Q: What does r2SCAN+D3(BJ) give for orthorhombic Nb4TiTa4 (Fmmm, no. 69)?
A: The volume of the conventional unit cell (36 atoms) is 634.8 Å³.

Q: What does DFT (PBE) give for t-ZrO2?
A: The volume of the conventional unit cell (Z = 2) is 69.72 Å³.

Task: estimate the HSE03 result for hexagonal NiBa (P63/mmc, no. 194).
Answer: conventional cell volume 109.7 Å³ and number of formula units Z 2

Q: What does DFT (PBEsol) give for Li3MgPd2Si2 (R3m)?
A: The volume of the unit cell (hexagonal axes, 24 atoms) is 321.8 Å³ and the volume per atom is 13.41 Å³.

Task: estimate the r2SCAN+rVV10 result for tetragonal PdCs2Se16 (P-4b2, no. 117).
Answer: conventional cell volume (38 atoms) 1126 Å³

Q: What does DFT (PBEsol) give for monoclinic LaY5N6 (C2/m, no. 12)?
A: The unit cell volume (Z = 2) is 358.9 Å³.

Q: What does PBEsol+D3(BJ) give for LaSiAl3 (I4mm)?
A: The cell volume is 190.8 Å³ and the number of formula units Z is 2.

Task: estimate the r2SCAN+U result for monoclinic Mo3MgO6 (Pc, no. 7).
Answer: cell volume V (20 atoms) 231.0 Å³